Q: What does r2SCAN give for NiRh (C2/m)?
A: The real permittivity ε′ at 633 nm is -19 and the imaginary part of the dielectric constant at a wavelength of 633 nm is 30.

Q: What does r2SCAN give for K$_{4}$PbPu$_{3}$O$_{12}$ (Im$\bar{3}$m)?
A: The Pugh's ratio B/G is 2.18, the compressional wave velocity is 4.90 km/s, the transverse sound velocity is 2.61 km/s, the Debye velocity is 2.92 km/s, the Debye temperature is 345 K and the minimum lattice thermal conductivity is 0.89 W/(m·K).